Computed values

r²SCAN+rVV10 gives C10H14CoN8O2 in P-1, No. 2 a hull distance of 226 meV atom⁻¹, an energy of cohesion of 4.67 eV per atom and a mass per unit volume of 1.67 g/cm3.
r²SCAN gives Sn/Y site exchange in Y11Sn10 in I4/mmm, No. 139 (charge: 0) an energy cost of swapping two nearby atoms of 1.00 eV.
r²SCAN predicts that an isolated As impurity in epsilon-HfH2 (remark: it replaces H; with a chemical potential of -0.61 eV for the replaced atom) has an enthalpy of solution from the pure element of 3.03 eV.
r²SCAN gives Pd6ZnAs in P4/mmm, No. 123 a ħω_p of 3.90 eV, a r.m.s. Fermi speed of 3.58 ×10⁵ m/s, an interconnect figure of merit ρλ of 13.6 ×10⁻¹⁶ Ω m², a minimum plasma frequency of 3.84 eV, a max. plasma freq. of 4.01 eV and a resistivity × MFP along the best axis of 12.8 ×10⁻¹⁶ Ω m².
r²SCAN gives Tm2Mo2C3 in C2/m, No. 12 a Tm 5d orbital occupancy per atom of 2.0, a Mo 4d orbital occupancy per atom of 5.0, an occupied Mo 4d band center relative to the Fermi level of -3.38 eV, a C 2p orbital occupancy per atom of 3.2 and an occupied C 2p band center relative to the Fermi level of -3.73 eV.
r²SCAN+rVV10 gives Sr4PBr5 in C2/m, No. 12 (absolute temperature 300 K) a force from third-order IFCs as % of that from second-order IFCs at classical thermal displacements of 24, a percentage of the inverse lifetime of heat-carrying phonons due to four-phonon collisions of 19 and an off-diagonal contribution to lattice thermal conductivity in percent of 9.
r²SCAN predicts that Nb6AgBi in P4/nmm, No. 129 has a mass per unit volume of 9.21 g/cm3, an E_hull (compound itself excluded from the hull) of 56 meV atom⁻¹, an energy of cohesion of 5.44 eV per atom and a N(E_F) of 0.74 per eV per atom.
r²SCAN gives Sc3PdZn8 in R3m, No. 160 a ħω_p of 3.19 eV, a r.m.s. Fermi speed of 3.53 ×10⁵ m/s, an interconnect figure of merit ρλ of 18.3 ×10⁻¹⁶ Ω m², a minimum plasma frequency of 3.03 eV, a max. plasma freq. of 3.26 eV and a resistivity × MFP along the best axis of 17.5 ×10⁻¹⁶ Ω m².
HSE06 predicts that Ra2CrNbO6 in Fm-3m, No. 225 has a magnitude of the largest Cr magnetic moment within atomic spheres of 2.51 μ_B.
r²SCAN+DMFT at 600 K with a fixed double counting gives A15 V3Pt in Pm-3n (double counting: fixed, bands: r2scan, kelvin: 600) a magnetic-ion contribution to the states at the poorer edge of the DMFT gap (0 if there is no gap or a wide band sets it) of 0.00 %.
Measurements on ZnBr2 (I41/acd) find a formation enthalpy of -328.7 kJ/mol (298 K). PBE gives ZnBr2 in I41/acd (remark: it relaxed far from the starting structure) a formation enthalpy of -0.92 eV per atom.
r²SCAN gives MgNi4Sn5 in C2/m, No. 12 a wavelength of the reflectance dip of 400 nm and a reflectance at the dip of 40 %.
r²SCAN gives AuAg6Zn2 in C2/m, No. 12 a formation enthalpy of -0.06 eV per atom.
r²SCAN predicts that AlRhO2 in P63/mmc, No. 194 has a worst-axis ρ_0λ of 79.3 ×10⁻¹⁶ Ω m² and a transport spin polarization of 10 %.
r²SCAN predicts that NaCl-type HoAs has a closest Ho–As contact distance of 2.89 Å.
r²SCAN gives O-vacancy-assisted migration of O-site C in rutile TiO2 in P42/mnm, No. 136 (charge state 0) (remark: The test that the top is a first-order saddle didn't settle) a migration barrier in all three dimensions of 1.47 eV and an energy of the highest saddle point for an impurity jump of 1.17 eV.
r²SCAN+rVV10 gives Rb2BeGeSe4 in Fddd, No. 70 a Rb-site V_zz of 3.26 ×10²¹ V/m², an EFG asymmetry parameter η at the Rb site of 0.37, a magnitude of the Rb quadrupole coupling constant of 10.5 MHz, a max. NQR freq. (Rb) of 5.39 MHz, a Be-site V_zz of 0.048 ×10²¹ V/m² and an EFG asymmetry parameter η at the Be site of 0.64.
r²SCAN+rVV10 gives C10H20Cl2N2O2Si2 in P21/c, No. 14 a valence-band separation E_v1 − E_v2 of 0.00 eV.
HSE06 gives Cu4O(PO4)2 in Pnma, No. 62 a magnitude of the largest Cu magnetic moment within atomic spheres of 0.77 μ_B and a magnitude of the largest O magnetic moment within atomic spheres of 0.15 μ_B.
r²SCAN predicts that χ-phase Mo5Re24 has a Re–Re nearest-neighbor distance of 2.46 Å, a closest Mo–Re contact distance of 2.70 Å and a Mo–Mo nearest-neighbor distance of 2.99 Å.
r²SCAN with HSE06 band edges predicts that an Ag vacancy (V_Ag) in SrAgAsO4 in Cmcm, No. 63 (remark: further charges may be stable) has a transition level ε(−1/0) measured from the VBM of 1.17 eV and a transition level ε(−1/0) measured down from the CBM of 1.96 eV.
HSE06 + SOC predicts that conduction electrons in SrGa2P2 in R-3m, No. 166 has a S at carrier concentration 1e+18 cm⁻³ and T = 600 K of -574 uV/K, a S at carrier concentration 1e+19 cm⁻³ and T = 600 K of -414 uV/K, a S at carrier concentration 1e+20 cm⁻³ and T = 600 K of -223 uV/K and a S at carrier concentration 1e+21 cm⁻³ and T = 600 K of -75 uV/K.
r²SCAN and r²SCAN+rVV10 predicts that CuH10C10P2O2I in C2, No. 5 (remark: signs depend on the cell's orientation) has an electro-optic tensor element r52 of -0.38 pm/V and an electro-optic tensor element r43 of 0.22 pm/V.
r²SCAN+rVV10 gives BaAsF in Cmcm, No. 63 a formation enthalpy of -2.63 eV per atom.
r²SCAN+U predicts that Ni2InSbO6 in R3 (at 300 K) has a phonon thermal conductivity (κ_ph) of 13 W/(m·K), an isotopically pure κ_ph of 13 W/(m·K), a lattice thermal conductivity κ_L for 100 nm grains of 6.6 W/(m·K), a lattice heat diffusivity of 4.7 mm²/s, an isochoric volumetric heat capacity of 2.86 MJ/(m³ K) and an anharmonic linewidth/frequency (heat-capacity-weighted, %) of 1.3.
vdW-DF-C09 predicts that AgCN in R3m, No. 160 has a bulk modulus of 48 GPa.
r²SCAN with HSE06 band edges gives F at the O position (F_O) in BaCO3 in Pmmn, No. 59 (site 4e, (x, y, z) = (0.25, 0.55, 0.63), μ limit with the lowest defect E_form) (remark: further charges may be stable) a formation energy at the VBM for charge state +1 of -0.92 eV, a formation energy at the VBM for charge state 0 of 2.57 eV and a formation energy at the VBM for charge state -1 of 6.24 eV.
r²SCAN gives Ti substituting for Zr in SrLa2ZrO6 in R3 (1 in 4) a substitutional energy of 1.23 eV.
r²SCAN+rVV10 gives SrTeSe2 in Pm a valence-band separation E_v1 − E_v2 of 0.95 eV.
HSE06 gives the N interstitial (N_i) in glassy La18.18Hf18.18O63.64 (mean value for the sites sampled) (remark: this method missed its lab check; a learned potential made the glass) an unrelaxed charge transition level from E_VBM, -1 → 0 in the -1 geometry of 0.88 eV, a vertical transition level (-1 → 0), depth below the conduction band minimum of 4.45 eV, an unrelaxed charge transition level from E_VBM, -2 → -1 in the -2 geometry of 0.75 eV, a vertical transition level (-2 → -1), depth below the conduction band minimum of 4.58 eV, an unrelaxed charge transition level from E_VBM, -2 → -3 in the -2 geometry of 3.93 eV and a vertical transition level (-2 → -3), depth below the conduction band minimum of 1.40 eV.
LDA predicts that Zn5S4Te in I-4m2, No. 119 has a lowest zone-center optical phonon frequency (negative if imaginary) of 50.58 cm⁻¹.
r²SCAN predicts that NiMnS4 in Imma, No. 74 has a worst-axis ρ_0λ of 262 ×10⁻¹⁶ Ω m².